Computed values

Compound; Symmetry; Method; Energy above the convex hull [meV/atom]; Cohesive energy [eV per atom]; DOS at the Fermi level [per eV per atom]; Bare electronic specific heat coefficient γ [mJ/(mol K²)]; Mass density [g cm⁻³]
CaScZn10; Pmmm; DFT (r2SCAN); 14; 2.00; 0.32; 9.1; 6.28